When ScTiPd4 (space group Cmcm) is calculated with r2SCAN, the Bader partial charge averaged over Sc sites is 1.63 e, the Bader partial charge averaged over Ti sites is 1.50 e and the Bader partial charge averaged over Pd sites is -0.78 e.
We ran r2SCAN on RhAl4Ge (space group I41/amd) and found that its Bader partial charge averaged over Rh sites is -4.41 e, its Bader partial charge averaged over Al sites is 1.74 e and its Bader partial charge averaged over Ge sites is -2.53 e.
When stannite CZGSe (space group I-42m) is calculated with r2SCAN, the Bader partial charge averaged over Cu sites is 0.42 e, the Bader partial charge averaged over Zn sites is 0.82 e, the Bader partial charge averaged over Ge sites is 0.97 e and the Bader partial charge averaged over Se sites is -0.66 e.
We ran r²SCAN+U on low-temperature clinopyroxene LiVSi2O6 and found that its Bader partial charge averaged over Li sites is 0.92 e, its Bader partial charge averaged over V sites is 2.01 e, its Bader partial charge averaged over Si sites is 3.34 e and its Bader partial charge averaged over O sites is -1.60 e.
When orthorhombic V6AlSb (space group Amm2) is calculated with r2SCAN, the Bader partial charge averaged over V sites is 0.23 e, the Bader partial charge averaged over Al sites is -0.12 e and the Bader partial charge averaged over Sb sites is -1.29 e.
We ran r2SCAN on tetragonal BaMg2RhGa (space group P4/mmm) and found that its Bader partial charge averaged over Ba sites is 1.04 e, its Bader partial charge averaged over Mg sites is 1.25 e, its Bader partial charge averaged over Rh sites is -3.26 e and its Bader partial charge averaged over Ga sites is -0.28 e.
We ran r2SCAN on rhombohedral Ag6SnF12 (space group R-3) and found that its Bader partial charge averaged over Ag sites is 0.98 e, its Bader partial charge averaged over Sn sites is 2.82 e and its Bader partial charge averaged over F sites is -0.72 e.
When tetragonal Y2Pd3AuGa4 (space group P-4m2) is calculated with r2SCAN, the Bader partial charge averaged over Y sites is 1.80 e, the Bader partial charge averaged over Pd sites is -1.08 e, the Bader partial charge averaged over Au sites is -0.99 e and the Bader partial charge averaged over Ga sites is 0.16 e.
We ran r²SCAN+rVV10 on monoclinic C7H17NaO10 (space group P2_1) and found that its Bader partial charge averaged over Na sites is 0.90 e, its Bader partial charge averaged over H sites is 0.39 e, its Bader partial charge averaged over C sites is 0.69 e and its Bader partial charge averaged over O sites is -1.23 e.
When HfTe6Cl6 (space group Pbcm) is calculated with r²SCAN+rVV10, the Bader partial charge averaged over Hf sites is 2.49 e, the Bader partial charge averaged over Te sites is 0.26 e and the Bader partial charge averaged over Cl sites is -0.68 e.
We ran r²SCAN+rVV10 on orthorhombic NbTe2 (niobium ditelluride) (space group Fmm2) and found that its Bader partial charge averaged over Nb sites is 1.21 e and its Bader partial charge averaged over Te sites is -0.61 e.
When tetragonal La3Mg4 (space group I4/mmm) is calculated with r2SCAN, the Bader partial charge averaged over La sites is 0.30 e and the Bader partial charge averaged over Mg sites is -0.22 e.
We ran r2SCAN on orthorhombic VIrP (space group Pnma) and found that its Bader partial charge averaged over V sites is 1.22 e, its Bader partial charge averaged over Ir sites is -0.75 e and its Bader partial charge averaged over P sites is -0.47 e.
We ran r2SCAN on ZrTaC2 (space group R-3m) and found that its Bader partial charge averaged over Zr sites is 1.96 e, its Bader partial charge averaged over Ta sites is 2.04 e and its Bader partial charge averaged over C sites is -2.00 e.
When orthorhombic Mg6GaSn (space group Amm2) is calculated with r2SCAN, the Bader partial charge averaged over Ga sites is -2.22 e and the Bader partial charge averaged over Sn sites is -2.59 e.
We ran r2SCAN on tetragonal Cs2SrCaF6 (space group P4/mmm) and found that its Bader partial charge averaged over Cs sites is 0.91 e, its Bader partial charge averaged over Sr sites is 1.69 e, its Bader partial charge averaged over Ca sites is 1.67 e and its Bader partial charge averaged over F sites is -0.86 e.
We ran r2SCAN on rhombohedral Ti2Mn3Co (space group R-3m) and found that its Bader partial charge averaged over Ti sites is 1.16 e, its Bader partial charge averaged over Mn sites is -0.44 e and its Bader partial charge averaged over Co sites is -1.02 e.
When tetragonal Hf4FeAl (space group P4/mcc) is calculated with r2SCAN, the Bader partial charge averaged over Hf sites is 0.87 e, the Bader partial charge averaged over Fe sites is -2.20 e and the Bader partial charge averaged over Al sites is -1.27 e.
We ran r2SCAN on ScMgNb (space group P4/nmm) and found that its Bader partial charge averaged over Sc sites is 1.16 e, its Bader partial charge averaged over Mg sites is -0.21 e and its Bader partial charge averaged over Nb sites is -0.95 e.
We ran r2SCAN on monoclinic MgCd2RuO6 (space group P2_1/c) and found that its Bader partial charge averaged over Mg sites is 1.77 e, its Bader partial charge averaged over Cd sites is 1.36 e, its Bader partial charge averaged over Ru sites is 2.26 e and its Bader partial charge averaged over O sites is -1.13 e.
When monoclinic RhAg2Ga8 (space group C2/m) is calculated with r2SCAN, the Bader partial charge averaged over Rh sites is -0.98 e, the Bader partial charge averaged over Ag sites is -0.24 e and the Bader partial charge averaged over Ga sites is 0.18 e.
We ran r²SCAN+rVV10 on monoclinic K2CuGa3Se6 (space group C2/c) and found that its Bader partial charge averaged over K sites is 0.82 e, its Bader partial charge averaged over Cu sites is 0.40 e, its Bader partial charge averaged over Ga sites is 1.08 e and its Bader partial charge averaged over Se sites is -0.88 e.
When orthorhombic Sc5Bi2 (space group Cmcm) is calculated with r2SCAN, the Bader partial charge averaged over Sc sites is 0.90 e and the Bader partial charge averaged over Bi sites is -2.03 e.
When orthorhombic Ba3AuIn (space group Fmmm) is calculated with r2SCAN, the Bader partial charge averaged over Ba sites is 1.03 e, the Bader partial charge averaged over Au sites is -1.55 e and the Bader partial charge averaged over In sites is -1.54 e.
When orthorhombic BaCeCuSeS2 (space group Cmcm) is calculated with r²SCAN+rVV10, the Bader partial charge averaged over Ba sites is 1.48 e, the Bader partial charge averaged over Ce sites is 1.82 e, the Bader partial charge averaged over Cu sites is 0.35 e, the Bader partial charge averaged over Se sites is -1.15 e and the Bader partial charge averaged over S sites is -1.25 e.
We ran r2SCAN on rhombohedral Mg3Zr2Pt2 (space group R-3m) and found that its Bader partial charge averaged over Mg sites is 1.48 e, its Bader partial charge averaged over Zr sites is 1.46 e and its Bader partial charge averaged over Pt sites is -3.68 e.
We ran r²SCAN+rVV10 on monoclinic C10H14GeN6O4 (space group C2/c) and found that its Bader partial charge averaged over Ge sites is 2.48 e, its Bader partial charge averaged over C sites is 0.27 e, its Bader partial charge averaged over O sites is -1.23 e, its Bader partial charge averaged over N sites is -0.22 e and its Bader partial charge averaged over H sites is 0.07 e.
When tetragonal CuNiS2 (space group I-42d) is calculated with r2SCAN, the Bader partial charge averaged over Cu sites is 0.63 e, the Bader partial charge averaged over Ni sites is 0.72 e and the Bader partial charge averaged over S sites is -0.67 e.
When rhombohedral K2InVI6 (space group R3) is calculated with r²SCAN+U+rVV10, the Bader partial charge averaged over K sites is 0.85 e, the Bader partial charge averaged over In sites is 0.94 e, the Bader partial charge averaged over V sites is 1.22 e and the Bader partial charge averaged over I sites is -0.64 e.
We ran r2SCAN on orthorhombic Zr2CoSi (space group Pmc2_1) and found that its Bader partial charge averaged over Zr sites is 1.43 e, its Bader partial charge averaged over Co sites is -1.31 e and its Bader partial charge averaged over Si sites is -1.55 e.
When orthorhombic CaLa2Al2 (space group Cmmm) is calculated with r2SCAN, the Bader partial charge averaged over Ca sites is 0.64 e, the Bader partial charge averaged over La sites is 0.98 e and the Bader partial charge averaged over Al sites is -1.28 e.
When monoclinic Pd5Cu2Ag5 (space group C2/m) is calculated with r2SCAN, the Bader partial charge averaged over Pd sites is -0.18 e, the Bader partial charge averaged over Cu sites is 0.25 e and the Bader partial charge averaged over Ag sites is 0.08 e.